DFT results

* CoPd2Se4 (#12): r2SCAN (remark: the magnetic order is undecided) net magnetic moment 0.87 μB/formula unit
* Sc2Co3Ga9 (#63): PBE total magnetic moment 0.00 μB per formula unit